Computed values

* monoclinic Ga3Sr2Ba2 (C2/m): DFT (r2SCAN) mean Bader atomic volume of barium 35.8 Å3, mean Bader atomic volume of strontium 25.5 Å3, mean Bader atomic volume of gallium 43.6 Å3
* trigonal KLaFeC6N6 (P-31c), (10-11)-oriented surface, terminated by half a plane of FeN2, with K beneath: DFT (r2SCAN) unoccupied surface-state position below the conduction band edge 2.71 eV, mean tensile surface stress (τ11 + τ22)/2 0.2 N/m